{"formula": "Na2TiO3", "sg": "P21/c", "xc": "r2SCAN+rVV10", "unit-cell volume [Å³]": 314.4, "number of atoms in the cell": 24}